DFT results

Within r²SCAN, rhombohedral Cr$_2$Se$_3$ is found to have a sunlight absorbed by an opaque piece of 63 %, a daylight through a 10 nm film of 38 %, a width of hyperbolic range of 0.00 eV and a mean interband ε2 from 800 to 2500 nm of 10. Within r2SCAN+U, SrFeOsO$_6$ [P312, no. 149] is found to have a sunlight absorbed by an opaque piece of 77 %, a daylight through a 10 nm film of 69 %, a width of hyperbolic range of 0.00 eV and a mean interband ε2 from 800 to 2500 nm of 1.7.